DFT results

formula, symmetry, case, theory, remark, result
ordered In0.5Al0.5Se, "Cm, #8", -, r2SCAN+rVV10 shifted to the HSE06 gap, -, theoretical onset above band gap 0.30 eV; onset of direct absorption at 10 per μm 1.96 eV; direct absorption at 589 nm 11 per μm; efficiency of an ideal solar cell 0.5 μm thick by direct absorption 24.5 %
ZrWFe4, "F-43m, #216", -, DFT (r2SCAN), -, permittivity at 633 nm (ε1) 0.68; permittivity at 633 nm (ε2) 31
ordered CdS0.25Se0.75, "C2/m, #12", -, DFT-PBEsol, -, volume 22 Å³/atom
CoIn2, "I4/mcm, #140", -, hybrid DFT (HSE06), doubtful, elastic constant C33 247.8 GPa; elastic constant C44 29.62 GPa; Poisson's ratio (Hill average) 0.299; longitudinal speed of sound in a polycrystal 4.461 km/s; transverse speed of sound in a polycrystal 2.389 km/s; elastic Debye temperature 297.8 K
TiFeCoGa, "F-43m, #216", holes, r2SCAN + SOC, "The undoped crystal's own electrons and holes change the coefficient by 10 μV/K or more up to 10¹⁹ per cm³ at 300 K, up to 10²⁰ at 600 K and up to 10²⁰ at 900 K, and the second set's often at heavier doping and lower temperature too. Those values hang on the gap, and on giving electrons and holes the same relaxation time. HSE06 gives these bands a gap of 1.01 eV", Seebeck coefficient at 900 K (doping 1e+18 per cm³) 26 μV/K; Seebeck coefficient at 900 K (doping 1e+19 per cm³) 28 μV/K; Seebeck coefficient at 900 K (doping 1e+20 per cm³) 52 μV/K; Seebeck coefficient at 900 K (doping 1e+21 per cm³) 76 μV/K
Rb5Ge2H4, "P-1, #2", (01-3) face, DFT (r2SCAN), perhaps lowered by a distortion, surface energy 0.1 J/m2
Cu2HgSnSeS3, Cm, "Se vacancy, in the growth that favours it most", r2SCAN with HSE06 band edges, -, formation energy with Fermi level at valence band top (charge 0) 0.75 eV; formation energy with Fermi level at valence band top (charge -1) 2.29 eV; formation energy with Fermi level at valence band top (charge -2) 2.55 eV
Si3As4, "P-43m, #215", -, r2SCANh, -, static permittivity 13
AgIn3P2Te2, "P-4m2, #115", -, r2SCAN + SOC, "The undoped crystal's own electrons and holes change the coefficient by 10 μV/K or more up to 10¹⁹ per cm³ at 600 K and up to 10²⁰ at 900 K, and the second set's often at heavier doping and lower temperature too. Those values, of which some even have their sign reversed, hang on the gap, and on giving electrons and holes the same relaxation time. r2SCAN usually makes a gap too narrow. HSE06 gives these bands a gap of 0.60 eV", undoped conductivity over relaxation time (300 K) 0.0072 ×10¹⁸ per Ω m s; undoped conductivity over relaxation time (600 K) 0.27 ×10¹⁸ per Ω m s; undoped conductivity over relaxation time (900 K) 1.1 ×10¹⁸ per Ω m s
thorium silicate, "P21/c, #14", -, DFT (r2SCAN), -, mean Bader basin volume (Th) 16.9 Å³; mean Bader basin volume (Si) 2.8 Å³; mean Bader basin volume (O) 13.7 Å³
orthorhombic Pd2B(110) on top of tetragonal InGaP2(100) [zincblende (110)], -, -, r2SCAN+rVV10, this method failed a lab check: work of separation, work of separation 1.62 J/m²
Sc4MgCu5, "P4/mmm, #123", -, DFT (r2SCAN), -, width of hyperbolic range 0.00 eV; mean interband ε2 from 800 to 2500 nm 23